crystal & space group & case & method & result \\
\hline
Au$_{2}$O$_{4}$Sr & I4$_{1}$/a & $\mathrm{Co_{Sr}}$ defect & r2SCAN with HSE06 band edges & ε(1+/0) − E$_{v}$ 0.86 eV; E$_{c}$ − ε(1+/0) 2.40 eV \\
ZnFeIrO6 & P-31c & - & r2SCAN+U & first moment of the normalized zinc partial phonon density of states 146 1/cm; first moment of the normalized iron partial phonon density of states 264 1/cm; first moment of the normalized iridium partial phonon density of states 191 1/cm; first moment of the normalized oxygen partial phonon density of states 440 1/cm \\
Fe2SbSe3 & Pm & - & r2SCAN meta-GGA & 46 component of the elastic stiffness tensor in Voigt notation 4.3 GPa \\
GdNi$_{2}$Sn$_{2}$ & P4/nmm & - & r2SCAN meta-GGA & incompressibility 108 GPa \\